Calculated properties

- NaGaSi2O6 (space group C2/c, monoclinic): HSE calculated Eg 6.41 eV